GaV₂C (space group #160) (cell parameters taken from Ta₂GaC) was studied in DFT (r2SCAN), where its ρλ figure of merit for basal-plane transport equals 12.19 10⁻¹⁶ Ω m² and its ρ × λ parallel to the c axis equals 27.25 10⁻¹⁶ Ω m².
Within DFT-PBEsol, Hf2ZrLiN (space group P4/mmm) is found to have a ρλ figure of merit for basal-plane transport of 12.07 10⁻¹⁶ Ω m², a ρ × λ parallel to the c axis of 11.36 10⁻¹⁶ Ω m², a Poisson's ratio (Hill) of 0.260, a longitudinal sound speed in the polycrystalline material of 5.102 km/s, a vt (polycrystal) of 2.905 km/s and a θD from elastic constants of 373.3 K.
RhPdSrGe₂ (space group #119) was studied in DFT-PBEsol, where its ρλ figure of merit for basal-plane transport equals 11.96 10⁻¹⁶ Ω m², its ρ × λ parallel to the c axis equals 17.00 10⁻¹⁶ Ω m², its Poisson's ratio (Hill) equals 0.381, its longitudinal sound speed in the polycrystalline material equals 3.898 km/s, its vt (polycrystal) equals 1.710 km/s and its θD from elastic constants equals 215.8 K.